Computed values

La3SbO7 (P-1) by r2SCAN => E(VB) − E(VB−1) 0.01 eV